Simulation summary

* Ba2PtRhN2 in Pmmm: DFT (r2SCAN) CIE L* 63, CIE a* 14, b* -2, C* value in CIELAB color space 14